Simulation summary

- beta-Li3PO4, at a temperature of 600 K: r²SCAN lattice thermal conductivity along the a axis 7.1 W m⁻¹ K⁻¹, κL along b 5.9 W m⁻¹ K⁻¹, c-axis phonon thermal conductivity kph 8.8 W m⁻¹ K⁻¹